Within DFT (r2SCAN), ScY<sub>5</sub>N<sub>6</sub> (C2/m) is found to have a lattice constant a of 5.924 Å, a lattice constant b of 10.26 Å and a lattice constant c of 5.920 Å.